Simulation summary

When BaSr₃SiI₄ in C2/m is calculated with DFT-r2SCAN, the total magnetic moment per formula unit is 0.00 μB. We ran r²SCAN+rVV10 on TlIO₃ in R3m and found that its total magnetic moment per formula unit is 0.00 μB. We ran DFT-r2SCAN on KAuTe in Imma and found that its total magnetic moment per formula unit is 0.00 μB. When Fe7InN2 in Fm-3m is calculated with HISS, the total magnetic moment per formula unit is 17.43 μB. When V₂Sn₂S₃Se₅ in Cm is calculated with HSE06+D3(BJ) (remark: another spin order may be lower), the total magnetic moment per formula unit is 2.00 μB. We ran DFT-r2SCAN on Y2Th3Pa2Ge2Si11 in Pm and found that its total magnetic moment per formula unit is 0.00 μB. When Fe₂SiGe in P2₁ is calculated with DFT (LDA) (remark: other calculations of this phase find no net moment), the total magnetic moment per formula unit is 2.03 μB. We ran r²SCAN+rVV10 on ZnIn10Al8SiP20 in P1 and found that its total magnetic moment per formula unit is 0.00 μB. When MgCdSe₂ in I4̄2d is calculated with r²SCAN+rVV10, the total magnetic moment per formula unit is 0.00 μB. We ran DFT (LDA) on Mo₃Co in Pm3̄n and found that its total magnetic moment per formula unit is 0.74 μB. When HgO in R-3c is calculated with r²SCAN+rVV10, the total magnetic moment per formula unit is 0.00 μB. When Y₂Si₅ in Pmmn is calculated with DFT-r2SCAN, the total magnetic moment per formula unit is 0.00 μB. We ran DFT-r2SCAN on zircon-type HoAsO₄ (remark: 4f moments left out) and found that its total magnetic moment per formula unit is 0.00 μB. When FeRhSi in P-62m is calculated with DFT-r2SCAN (remark: another spin order may be lower), the total magnetic moment per formula unit is 2.93 μB. We ran DFT-r2SCAN on HfMnH₇ in R3m and found that its total magnetic moment per formula unit is 0.00 μB. When LaAg8Te6 in R-3 is calculated with r²SCAN+rVV10, the total magnetic moment per formula unit is 0.00 μB. We ran DFT-r2SCAN on SrAuAl in P6̄m2 and found that its total magnetic moment per formula unit is 0.00 μB. When AgTa2Te4 in C2/m is calculated with DFT-HSE06, the total magnetic moment per formula unit is 0.00 μB. We ran r²SCAN+U on Zn₁₅Ni₁₃Co₂O₃₀(OH)₂ in Cm (remark: the magnetic order is undecided) and found that its total magnetic moment per formula unit is 28.00 μB. When Mn₄TaNbO₉ in P3c1 is calculated with DFT-PBEsol (remark: another spin order may be lower), the total magnetic moment per formula unit is 20.00 μB. When Sr2AlRuO6 in R-3m is calculated with DFT-r2SCAN, the total magnetic moment per formula unit is 0.00 μB. We ran DFT-r2SCAN on Ag₂Ba₃O₆ in I4/mmm and found that its total magnetic moment per formula unit is 0.00 μB. When Mg₁₄ZnMnO₁₆ in Pmmm is calculated with r²SCAN+U, the total magnetic moment per formula unit is 0.00 μB. We ran DFT-r2SCAN on Hf₅Mn₄Rh in P4/mmm and found that its total magnetic moment per formula unit is 0.00 μB.